Calculated properties

* PtAl4Si(10-10) slab (space group R-3m), slab thickness = 7.3 Å: DFT-r2SCAN density of states within about 0.2 eV of the Fermi level 0.352 states/eV per atom